Calculated properties

Sc$_{2}$Ru$_{3}$Cu [R$\bar{3}$m, no. 166] by r²SCAN → mass density 8.01 g/cm^3
InSe(0001) (P6$_{3}$/mmc) on orthorhombic Ag$_{3}$PSe$_{4}$(010) by r2SCAN+rVV10 with HSE06 band edges → VBO (InSe − Ag$_{3}$PSe$_{4}$) 0.0178 eV, CBO (InSe − Ag$_{3}$PSe$_{4}$) -0.188 eV
Im-3m Na(100) on Fm-3m TaC(100) by r2SCAN+rVV10 → separation work 0.81 J/m^2, shortest distance across the interface 2.46 Å, V$_{CPD}$ -1.02 eV
ordered CdGeAs$_{0.5}$P$_{1.5}$ [C2, no. 5], p-type transport by r2SCAN with spin–orbit coupling (remark: The undoped crystal's own electrons and holes change the coefficient by 10 μV/K or more up to 10¹⁸ per cm³ at 900 K, and the second set's often at heavier doping and lower temperature too. Those values hang on the gap, and on giving electrons and holes the same relaxation time. r2SCAN usually makes a gap too narrow. HSE06 gives these bands a gap of 1.34 eV) → (S²σ/τ)_max at T = 300 K 10 ×10¹⁰ W/(m K² s), (S²σ/τ)_max at T = 600 K 34 ×10¹⁰ W/(m K² s), (S²σ/τ)_max at T = 900 K 58 ×10¹⁰ W/(m K² s)
RbCdPuBr$_{6}$ [P$\bar{3}$1c, no. 163] by r2SCAN+U → avg. Bader charge (Rb) 0.88 e, avg. Bader charge (Cd) 1.11 e, avg. Bader charge (Pu) 1.97 e, avg. Bader charge (Br) -0.66 e
LaC2 on Ge(001) by r²SCAN → specific interfacial energy -0.21 J/m^2
Hf$_{3}$VIn$_{2}$C$_{2}$ [P3m1, no. 156] by r²SCAN → cell volume per atom 17 Å³ per atom
Ca$_{2}$Au$_{3}$Ga [Fmmm, no. 69] by r²SCAN → L* (CIELAB colour) 79, colour parameter a* 1, CIE 1976 b* coordinate -2, CIELAB chroma C* 2
Fe2Pt [Fd-3m] by r²SCAN → cell volume per atom 13 Å³ per atom
CaCoRuO$_{6}$ [P312, no. 149] by r2SCAN+U → shear modulus μ 49.3 GPa, Young's modulus of elasticity 129 GPa, Poisson ratio (ν) 0.31, mass density 4.60 g/cm^3, K 101 GPa, A$_{U}$ 1.1
Cu2ScGaO4 [P-3m1] by r²SCAN → density-of-states mass of conduction electrons 0.51 m_e, electron effective density of states (Nc) at 300 K 9e+18 per cm³, E$_{CB2}$ − E$_{CB1}$ 2.00 eV, valence-band hole effective mass 2.5 m_e, effective hole mass for density of states calculations 15 m_e, 300 K effective density of valence-band states N$_{V}$ 1.4e+21 per cm³
Ba$_{4}$TiSb$_{4}$ [P4$_{2}$/nmc, no. 137], Cr$_\text{Ti}$ by r2SCAN+rVV10 with HSE06 band edges (remark: further charges may be stable) → emission bandwidth at 300 K for hole capture by a center of charge -1 0.24 eV
Hg$_{3}$BeTe$_{4}$ [P$\bar{4}$3m, no. 215] by r2SCAN+rVV10 → vib. free energy (50 K) 21 meV atom⁻¹, vib. free energy (100 K) 11 meV atom⁻¹, vib. free energy (200 K) -21 meV atom⁻¹, vib. free energy (298 K) -64 meV atom⁻¹, vib. free energy (600 K) -241 meV atom⁻¹, vib. free energy (1000 K) -535 meV atom⁻¹
Ga$_{2}$VMoO$_{6}$ [C2/c, no. 15] by r2SCAN+U → mean phonon frequency ⟨ω⟩ for Ga atoms 255 1/cm, mean phonon frequency ⟨ω⟩ for V atoms 288 1/cm, mean phonon frequency ⟨ω⟩ for Mo atoms 221 1/cm, mean phonon frequency ⟨ω⟩ for O atoms 467 1/cm
Mg$_{6}$HgO$_{7}$ [I4/mmm, no. 139] by HSE06 (remark: doubtful: it includes the strain energy of another functional's geometry) → formation energy per atom -2.3 eV atom⁻¹
VAu [Pm-3m] by MS2 (remark: doubtful: it includes the strain energy of another functional's geometry) → formation energy per atom 0.0 eV atom⁻¹